Calculated properties

- Zr2AlLiO6 in Pmm2, No. 25: rigid-ion Morse (force field) cell volume (Z = 1) 129.0 Å³
- Sn3MgCa2Te6 in P-3m1, No. 164: HSE06+D3 cell volume (12 atoms) 357.4 Å³